DFT results

r2SCAN predicts that monoclinic BeBrF (#14) has a r2SCAN gap without the coupling of 6.24 eV.
r2SCAN gives tetragonal In2Te3 (indium(III) telluride) (#109) a r2SCAN gap without the coupling of 1.52 eV. When In2Te3 (α, F-43m) is measured, the band gap is 1.2 eV (0 K).
r2SCAN predicts that YAuSnS3 (Cmcm) has a r2SCAN gap without the coupling of 1.06 eV.
r2SCAN gives tetragonal K2CaCdAs2 (#115) a r2SCAN gap without the coupling of 1.13 eV.
r2SCAN predicts that triclinic CaUO2(SeO3)2 (#2) has a r2SCAN gap without the coupling of 2.19 eV.
r2SCAN predicts that orthorhombic strontium digermanide has a r2SCAN gap without the coupling of 0.63 eV.
r2SCAN predicts that monoclinic Li3GaF6 (lithium hexafluorogallate) (#15) has a r2SCAN gap without the coupling of 7.62 eV.
r2SCAN predicts that hexagonal BaAgP (#194) has a r2SCAN gap without the coupling of 0.41 eV.
r2SCAN gives Ca2Ta2O7 (C2/m) a r2SCAN gap without the coupling of 5.14 eV.
r2SCAN predicts that monoclinic Ba6AsP2N (#14) has a r2SCAN gap without the coupling of 0.89 eV.
r2SCAN predicts that orthorhombic LiSbOS (#29) has a r2SCAN gap without the coupling of 1.65 eV.